compound; space group; method; result
Sc6Ge2PTe3; C2/m; r2SCAN; electronic density of states N(EF) with SO coupling 0.25 per eV per atom
La2GaSb4; P-4m2; r2SCAN+rVV10; electronic density of states N(EF) with SO coupling 0.27 per eV per atom
Sn2CrTi6; No. 189; r2SCAN; electronic density of states N(EF) with SO coupling 0.42 per eV per atom
SnGa2Mg3; No. 123; r2SCAN; electronic density of states N(EF) with SO coupling 0.35 per eV per atom
PtAgSr3O6; No. 167; r2SCAN; electronic density of states N(EF) with SO coupling 0.44 per eV per atom
NbRu2Ir; P4/mmm; r2SCAN; "electronic density of states N(EF) with SO coupling 0.91 per eV per atom; cohesive energy per atom with spin-orbit coupling (SOC) 6.60 eV per atom"
MnCuSb2; P-3m1; r2SCAN; electronic density of states N(EF) with SO coupling 0.39 per eV per atom
InAuSc4C2; No. 187; r2SCAN; electronic density of states N(EF) with SO coupling 0.36 per eV per atom
SnAl5Ca5; No. 187; r2SCAN; electronic density of states N(EF) with SO coupling 0.37 per eV per atom
La3AuAl3; C2/m; r2SCAN; electronic density of states N(EF) with SO coupling 0.69 per eV per atom
ZrCu2Te3; No. 11; r2SCAN+rVV10; electronic density of states N(EF) with SO coupling 0.05 per eV per atom
MoZr6Sb2; No. 189; r2SCAN; electronic density of states N(EF) with SO coupling 0.62 per eV per atom
CuFeHfSc; No. 99; r2SCAN; "electronic density of states N(EF) with SO coupling 0.70 per eV per atom; cohesive energy per atom with spin-orbit coupling (SOC) 4.77 eV per atom"
Ti6AuSb2; P-62m; r2SCAN; electronic density of states N(EF) with SO coupling 0.74 per eV per atom
Ga3Y8Te4S; No. 166; r2SCAN+rVV10; electronic density of states N(EF) with SO coupling 0.42 per eV per atom
GaPdHf2; No. 123; r2SCAN; electronic density of states N(EF) with SO coupling 0.61 per eV per atom
Au3InSn; P21/m; r2SCAN; electronic density of states N(EF) with SO coupling 0.36 per eV per atom
InCu3Te4; No. 115; r2SCAN+rVV10; electronic density of states N(EF) with SO coupling 0.45 per eV per atom
LaMg6Sn6; Immm; r2SCAN; electronic density of states N(EF) with SO coupling 0.34 per eV per atom
Sr2MgAu3Ge4; P-4m2; r2SCAN; electronic density of states N(EF) with SO coupling 0.33 per eV per atom
IrAgAsO6; No. 163; r2SCAN; electronic density of states N(EF) with SO coupling 0.34 per eV per atom
InZn2Au4Mg; No. 166; r2SCAN; electronic density of states N(EF) with SO coupling 0.26 per eV per atom
Al2Cu2PtRhTi2; No. 115; r2SCAN; "electronic density of states N(EF) with SO coupling 0.68 per eV per atom; cohesive energy per atom with spin-orbit coupling (SOC) 5.05 eV per atom"
In6Pt5La7Ge3; No. 174; r2SCAN; electronic density of states N(EF) with SO coupling 0.47 per eV per atom
AuRuBa2N; No. 123; r2SCAN+rVV10; electronic density of states N(EF) with SO coupling 0.39 per eV per atom
Ga3AuTi2; No. 44; r2SCAN; electronic density of states N(EF) with SO coupling 0.31 per eV per atom
TlMgLa; No. 189; r2SCAN; electronic density of states N(EF) with SO coupling 0.11 per eV per atom
RuHfBa2O6; No. 225; r2SCAN; electronic density of states N(EF) with SO coupling 0.27 per eV per atom
Ba2MgPtAu; P4/nmm; r2SCAN; electronic density of states N(EF) with SO coupling 0.59 per eV per atom
BiGa5In4; No. 59; r2SCAN; electronic density of states N(EF) with SO coupling 0.36 per eV per atom
Zn3NpP3; No. 194; r2SCAN; electronic density of states N(EF) with SO coupling 0.08 per eV per atom
Ag12ZnSn3; P4/mmm; r2SCAN; electronic density of states N(EF) with SO coupling 0.30 per eV per atom